MoP₂ [No. 12] by r²SCAN → absorption of a small sphere in water (400 to 700 nm) 6.2 μm²/μm³, absorption of a small sphere in water (700 to 1350 nm) 3.7 μm²/μm³
Ca₂YW₂O₁₂As [No. 88] by r²SCAN → mean longitudinal polar phonon 51 meV